Calculated properties

When Cu2InAlSe2S2 (space group C2) is calculated with r2SCAN (remark: signs depend on the cell's orientation), the linear electro-optic coefficient r$_{32}$ is -2.20 pm/V, the linear electro-optic coefficient r$_{43}$ is -2.07 pm/V, the linear electro-optic coefficient r$_{41}$ is -1.38 pm/V, the linear electro-optic coefficient r$_{63}$ is -1.31 pm/V, the linear electro-optic coefficient r$_{52}$ is -1.30 pm/V and the linear electro-optic coefficient r$_{61}$ is 1.02 pm/V.
We ran r²SCAN+D3(BJ)-ATM on a neutral native Cs interstitial ($\mathrm{Cs_{i}}$) in cesium scandium mercury fluoride CsScHgF$_6$ (space group P312, #149) (relative to the pure elements, supercell of 27 atoms) and found that its formation energy E$_f$ is -2.55 eV.
When the Pd-Cu-Ag-Au compound Pd$_4$CuAgAu$_2$ (space group P4/mmm, #123) is calculated with r2SCAN, the plasma energy ħω_p is 5.63 eV, the root mean square (RMS) electron velocity on the Fermi surface is 6.37 ×10⁵ m/s, the bulk resistivity × electron mean free path is 11.0 ×10⁻¹⁶ Ω m², the ω$_p$,min is 5.55 eV, the maximum plasma frequency is 5.78 eV and the figure of merit ρλ along the optimal transport axis is 10.7 ×10⁻¹⁶ Ω m².
When MnCo2Zn2 (space group R-3m) is calculated with r2SCAN, the absolute value of the nuclear quadrupole coupling constant of cobalt is 23.5 MHz, the highest Co NQR frequency is 5.04 MHz, the zz component of the Zn electric-field-gradient tensor in its principal axis system is -0.05 ×10²¹ V/m², the Zn quadrupolar asymmetry parameter η$_Q$ is 0.00, the absolute value of the nuclear quadrupole coupling constant of zinc is 0.151 MHz and the highest Zn NQR frequency is 0.045 MHz.
We ran r²SCAN+rVV10 on K9O2Br3F (space group P-3m1) and found that its O-2p N(E$_F$) per eV per O atom is 0.025, its Br-4p N(E$_F$) per eV per Br atom is 0.024 and its F-2p N(E$_F$) per eV per F atom is 0.007.
We ran HSE06 on Sb$_6$Te$_2$Se (space group P-3m1, #164) (remark: without spin-orbit coupling) and found that its calculated electronic band gap is 0.00 eV.
When the lithium cadmium silicide Li$_2$CdSi (space group P6$_3$/mmc, #194) is calculated with r²SCAN+rVV10, the density is 3.64 g cm⁻³, the energy relative to the most stable decomposition products is -3 meV/atom, the atomization energy per atom is 2.58 eV per atom and the density of states at the Fermi level is 0.08 per eV per atom.
When Sc5Cu4Ag (space group P4/mmm) is calculated with r2SCAN, the elastic tensor component C$_{11}$ is 140 GPa, the elastic tensor component C$_{12}$ is 71.3 GPa, the elastic tensor component C$_{13}$ is 73.0 GPa, the elastic tensor component C$_{33}$ is 137 GPa, the elastic tensor component C$_{44}$ is 51.5 GPa and the elastic tensor component C$_{66}$ is 48.9 GPa.
We ran r2SCAN on ordered ZrPdCuIn$_{0.5}$Al$_{0.5}$ (space group P-4m2, #115) and found that its Zr-4d N(E$_F$) per eV per Zr atom is 0.77, its Pd-4d N(E$_F$) per eV per Pd atom is 0.17, its Cu-3d N(E$_F$) per eV per Cu atom is 0.14, its In-5s N(E$_F$) per eV per In atom is 0.013, its In-5p N(E$_F$) per eV per In atom is 0.23 and its Al-3p N(E$_F$) per eV per Al atom is 0.31.
When N on O's site in Sr2ZnWO6 (space group P21/c) (site 4e at 0.27 0.72 0.03, in the growth that favours it most) is calculated with r²SCAN with HSE06 band edges (remark: The perfect crystal gains by a distortion that a defect or a carrier set off in another calculation, so it is probably unstable at 0 K, and these numbers are for the undistorted form), the defect formation energy E^f for a mid-gap Fermi level is 2.05 eV.
When the (10-12) surface of titanium tantalum carbide TiTa$_2$C$_3$ (space group P-3m1, #164) is calculated with r2SCAN, the surface energy is 1.77 J/m2.
We ran PET-OMat-S (machine-learned potential) on the indium nickel silicide InNi$_2$Si$_2$ (space group I4/mmm, #139) and found that its frequency of the lowest Γ-point optical mode (negative values denote imaginary frequencies) is 67.76 1/cm.
When Zr$_3$RhPt$_2$Zn$_2$Al (space group Amm2, #38) is calculated with r2SCAN, the resistivity–mean free path product along the worst axis is 22.8 ×10⁻¹⁶ Ω m².
We ran r²SCAN + spin-orbit coupling on n-type carriers in SrCa$_2$BN$_3$ (space group P4/mmm, #123) (remark: The undoped crystal's own electrons and holes change the coefficient by 10 μV/K or more up to 10¹⁸ per cm³ at 600 K and up to 10¹⁹ at 900 K, and the second set's often at heavier doping and lower temperature too. Those values hang on the gap, and on giving electrons and holes the same relaxation time. r2SCAN usually makes a gap too narrow. HSE06 gives these bands a gap of 0.87 eV) and found that its maximum power factor per unit relaxation time (PF/τ) at 300 K is 2.6 ×10¹⁰ W/(m K² s), its maximum power factor per unit relaxation time (PF/τ) at 600 K is 7.0 ×10¹⁰ W/(m K² s) and its maximum power factor per unit relaxation time (PF/τ) at 900 K is 12 ×10¹⁰ W/(m K² s).
We ran r2SCAN on the lanthanum cobalt silicide LaCo$_5$Si$_3$ (space group Cmcm, #63) and found that its elastic tensor component C$_{44}$ is 26.5 GPa, its elastic tensor component C$_{55}$ is 100 GPa and its elastic tensor component C$_{66}$ is 84.5 GPa.
We ran PET-OMat-S (machine-learned potential) on neutral Ni on the Ga site (NiGa) in iron nickel gallium nitride Fe$_6$NiGaN$_2$ (space group Fm-3m, #225) (relative to the pure elements, supercell of 40 atoms) and found that its formation energy E$_f$ is 0.61 eV.
We ran r²SCAN+rVV10 on the K-Pd-Bi compound K$_2$PdBi$_2$ (space group Cmcm, #63) and found that its elastic tensor component C$_{11}$ is 30.5 GPa, its elastic tensor component C$_{12}$ is 13.2 GPa, its elastic tensor component C$_{13}$ is 7.2 GPa, its elastic tensor component C$_{22}$ is 30.3 GPa, its elastic tensor component C$_{23}$ is 19.8 GPa and its elastic tensor component C$_{33}$ is 40.5 GPa.
We ran r2SCAN on the bismuth magnesium oxide Bi$_4$MgO$_9$ (space group P2/c, #13) and found that its shear elastic modulus is 36.6 GPa, its modulus of elasticity is 96.9 GPa, its Poisson's ratio is 0.32, its density is 8.38 g cm⁻³, its B is 88.9 GPa and its universal elastic anisotropy (A$_U$) is 0.93.
We ran HSE06 on the gadolinium aluminum sulfide Gd$_3$AlS$_6$ (space group Cmc2$_1$, #36) and found that its calculated electronic band gap is 3.13 eV.
We ran r2SCAN on the calcium silver gallium silicide Ca$_3$AgGa$_3$Si$_2$ (space group P-62m, #189) and found that its ε$_2$^inter(3 eV) is 14 and its ε$_2$^inter(5 eV) is 6.0.
When a-Mo$_{0.63}$Si$_{0.37}$ is calculated with r2SCAN (remark: a learned potential made the glass; this method failed its lab check), the total thermal conductivity (300 K) is 5.06 W m-1 K-1, the κ$_{el}$(300 K) is 4.39 W m-1 K-1 and the phonon thermal conductivity at 300 K is 0.67 W m-1 K-1.
We ran r²SCAN+U on Ba$_7$Ca$_2$Mn$_3$Cr$_2$O$_{20}$ (space group C2/m, #12) and found that its hole effective mass along the b axis is 4.9 mₑ.
When Au on the Sr site (AuSr) in strontium gold sulfide SrAu$_2$S$_2$ (space group I4$_1$/amd, #141) is calculated with r²SCAN+rVV10 with HSE06 band edges, the ε(-/+) − E$_v$ is 0.59 eV, the E$_c$ − ε(-/+) is 1.83 eV, the ε(2-/-) − E$_v$ is 2.38 eV and the E$_c$ − ε(2-/-) is 0.04 eV.
We ran GW (G0W0 from r²SCAN) on GaBNP (space group Pmc21) (-3.6% uniaxial strain along [100]) and found that its calculated min. direct gap is 1.450 eV.
We ran HSE06 on neutral interstitial C ($\mathrm{C_{i}}$) in Sc-Pd-In compound ScPd$_2$In$_7$ (space group I4/mmm, #139) (supercell size: 30 atoms) and found that its mean density of states in a window of roughly ±0.4 eV centred on E$_F$ is 0.297 states/eV per atom.
We ran r2SCAN on the Mg-Nb-Ru-Al compound MgNbRuAl (space group F-43m, #216) and found that its shear elastic modulus is 74.7 GPa, its modulus of elasticity is 195 GPa, its Poisson's ratio is 0.30, its density is 6.58 g cm⁻³, its B is 164 GPa and its universal elastic anisotropy (A$_U$) is 1.1.
When a S-for-N substitution (SN) in a-Si-N-O (40 at.% N and 20 at.% O, balance Si) is calculated with HSE06 (remark: this method missed its lab check in oxides; a learned potential made the glass; only 2 of 6 sites gave a value), the standard deviation over sites of the vertical charge transition level above the VBM, charge +1 to 0 is 0.30 eV.
Measurements on Sr (Fm-3m) find a density of 2.63 g/cm³ (FCC, 298 K). When face-centered cubic Sr is calculated with r2SCAN, the density is 2.54 g cm⁻³.
When the lanthanum ruthenium nitride La$_4$RuN (space group C2/m, #12) is calculated with r²SCAN+rVV10, the d$_{NN}$(La–N) is 2.47 Å and the d$_{NN}$(La–Ru) is 2.69 Å.
We ran PBE0 on As on Si's site next to B on Si's site in α-quartz SiO2 (space group P3221) (remark: the host may rearrange around As_Si–B_Si(-2)) and found that its ε(2-/0) − E$_v$ is 5.74 eV.
We ran r2SCAN on K2NbO3F (space group I4mm) and found that its mean net atomic charge of K from Bader analysis is 0.86 e, its mean net atomic charge of Nb from Bader analysis is 2.84 e, its mean net atomic charge of O from Bader analysis is -1.24 e and its mean net atomic charge of F from Bader analysis is -0.85 e.
We ran r2SCAN on Ti2Ta8Ir (space group C2/m) and found that its density of states at the Fermi level with spin-orbit coupling is 1.12 per eV per atom and its cohesive energy E$_c$ including the spin-orbit interaction is 7.04 eV per atom.